compound, symmetry, method, result
half-Heusler MgLiAs, -, r²SCAN, conventional cell volume (Z = 4) 234.2 Å³; volume per atom 19.52 Å³
ZnSnCdSe3, P3m1, PET-OMat-S (machine-learned potential), conventional cell volume (6 atoms) 141.4 Å³
SnInV4C2, P-6m2, r²SCAN, conventional cell volume (8 atoms) 106.7 Å³; volume per atom 13.34 Å³
manganese aluminum germanide, I4mm, r²SCAN, conventional cell volume 76.63 Å³; number of formula units Z 2
Al3GaCu2, Pmmm, PBE+D3(BJ), conventional cell volume 94.99 Å³; number of formula units Z 1
bismuth scandate, R-3c, r²SCAN, "conventional cell volume (hexagonal axes, Z = 6) 393.1 Å³"
Ti2HfS5Se, P3m1, rVV10, conventional cell volume (Z = 1) 190.7 Å³; volume per atom 21.19 Å³
Mo4BiCs5O16, C2/c, r²SCAN, conventional cell volume 2103 Å³; number of atoms in the cell 104
zinc-blende BP, F-43m, LDA, conventional cell volume 90.54 Å³; number of formula units Z 4; volume per atom 11.32 Å³
Ga2BAs3, I-4m2, PET-MAD-S 1.6 (machine-learned potential), conventional cell volume (12 atoms) 233.4 Å³; volume per atom 19.45 Å³
Ir3Ni2Y, P6/mmm, r²SCAN, conventional cell volume (6 atoms) 93.60 Å³
lithium aluminum disulfide, I-42d, GGA-PBEsol, conventional cell volume (16 atoms) 313.0 Å³; volume per atom 19.56 Å³
Rh2Ga2Ge, P-3m1, GGA-PBEsol, conventional cell volume 76.95 Å³; number of atoms in the cell 5
AlRbS2, Immm, PET-OMat-S+D3(BJ) (machine-learned potential), conventional cell volume 444.8 Å³; number of formula units Z 4
InKSe2, I4/mcm, r2SCAN+rVV10, conventional cell volume (16 atoms) 445.6 Å³
NaCs2AsBr6, Fm-3m, HSE06, conventional cell volume (40 atoms) 1399 Å³